r2SCAN+U predicts that cubic protactinium plutonium oxide Pa3PuO8 [Pm-3m, no. 221] has a Drude plasma energy ħΩ_p of 1.33 eV, a v_F,rms of 1.56 ×10⁵ m/s, a ρλ of 47.6 ×10⁻¹⁶ Ω m² and a current spin polarization of 100 %.
DFT (r2SCAN) predicts that La2CuPtO6 [P21/m] has a density-of-states mass of conduction electrons of 3.1 mₑ, a 300 K effective density of conduction-band states N_C of 1.3e+20 cm⁻³, a spacing of the two lowest conduction bands in the spin channel of the CBM of 0.00 eV, an effective mass (holes) of 1.9 mₑ, a density of states effective mass of holes of 3.2 mₑ and an effective density of states in the valence band at room temperature of 1.5e+20 cm⁻³.